Computed values

* CsKCaF4 (space group I4mm): r2SCAN mean electron mass 0.55 m_e
* orthorhombic Gd3HfNO5 (space group Cmc21): r2SCAN energy of formation -3.34 eV/atom
* Mn4Ga2CN (space group P-3m1): r2SCAN energy of formation -0.28 eV/atom
* rhombohedral ordered Mg0.75Cd0.25Cl2 (space group R-3m): r2SCAN+rVV10 electrons per atom (filled shells, Cd 4d) 10, band centre from the valence band top (filled shells, Cd 4d) -6.43 eV, electrons per atom (filled shells, Cl 3p) 5.7, band centre from the valence band top (filled shells, Cl 3p) -1.58 eV
* hexagonal CrHfP (space group P-62m): r2SCAN net moment 0.71 μB/atom
* tetragonal GaNi2Zn (space group P4/mmm): r2SCAN electrons per atom (filled shells, Ni 3d) 9.0, band centre from the Fermi level (filled shells, Ni 3d) -2.08 eV, electrons per atom (filled shells, Zn 3d) 9.9, band centre from the Fermi level (filled shells, Zn 3d) -7.69 eV, electrons per atom (filled shells, Ga 4s) 1.3, band centre from the Fermi level (filled shells, Ga 4s) -7.71 eV
* monoclinic BrCsF2Tl2 (space group P21/m): r2SCAN+rVV10 energy above hull 35 meV/atom, cohesive energy 3.37 eV/atom, density 6.30 g/cm³, formation energy with spin-orbit coupling -1.859 eV/atom
* V10Fe (space group C2/m): r2SCAN nearest neighbours (V–V) 2.49 Å, nearest neighbours (V–Fe) 2.51 Å
* hexagonal La3RhSn5 (space group P-62m): r2SCAN electrons per atom (filled shells, La 5d) 2.2, band centre from the Fermi level (filled shells, La 5d) -2.35 eV, electrons per atom (filled shells, La 4f) 0.2, band centre from the Fermi level (filled shells, La 4f) -1.65 eV, electrons per atom (filled shells, Rh 4d) 8.4, band centre from the Fermi level (filled shells, Rh 4d) -2.48 eV
* Nb6FeRu (space group I4/mmm): r2SCAN electrons per atom (filled shells, Nb 4d) 4.2, band centre from the Fermi level (filled shells, Nb 4d) -2.15 eV, electrons per atom (filled shells, Fe 3d) 6.7, band centre from the Fermi level (filled shells, Fe 3d) -2.36 eV, electrons per atom (filled shells, Ru 4d) 7.2, band centre from the Fermi level (filled shells, Ru 4d) -3.04 eV
* Pnma SrSnO3(001) on I-42d CuInSe2(110): r2SCAN+rVV10 with HSE06 band edges valence offset (film less substrate) -2.45 eV, conduction offset (film less substrate) 0.381 eV
* (001)-oriented monoclinic GdGeKS4 surface (space group P21), K-terminated, with S beneath, from the bulk band edges: HSE06 surface ionization energy 4.75 eV